{"compound": "Ti₂TaPd₉", "space_group": "P4/mmm", "method": "DFT-r2SCAN", "Ti 3d PDOS at EF (states/eV/Ti atom)": 2.14, "Ta 5d PDOS at EF (states/eV/Ta atom)": 1.18, "Pd 4d PDOS at EF (states/eV/Pd atom)": 0.16}